DFT results

We ran r2SCAN+rVV10 on Cs$_{5}$Ga$_{3}$Se$_{7}$ [#12] and found that its max. AOFM for longitudinal acoustic waves is 66.75 10⁻¹⁵ s³/kg, its maximum Brillouin figure of merit n⁷p²/(ρv) is 673 10⁻⁹ m² s/kg, its pressure dependence of the mean index of refraction d⟨n⟩/dP is 45.38 10⁻³ per GPa and its maximum stress-optic coefficient is 23.47 per TPa.
When Bi$_{4}$CaO$_{9}$ [#13] is calculated with r2SCAN+rVV10, the max. AOFM for longitudinal acoustic waves is 10.72 10⁻¹⁵ s³/kg, the maximum Brillouin figure of merit n⁷p²/(ρv) is 434 10⁻⁹ m² s/kg, the pressure dependence of the mean index of refraction d⟨n⟩/dP is 2.87 10⁻³ per GPa and the maximum stress-optic coefficient is 8.05 per TPa.